## Ca$_{1.3}$Sr$_{0.7}$CuO$_{3}$ (Immm, no. 71), random-alloy phase
r²SCAN results
mixing energy: 14.1 meV/atom
interaction parameter: 0.186 eV per shared site
net spin moment: 0.00 μB/atom
density: 4.74 g/cm³
volume above Vegard's law: 0.2 %

## SrMo$_{0.25}$W$_{0.75}$O$_{4}$ (I4$_{1}$/a, no. 88), random-alloy phase
r²SCAN results
mixing energy: 0.0 meV/atom
interaction parameter: 0.002 eV per shared site
density: 5.92 g/cm³
volume above Vegard's law: 0.0 %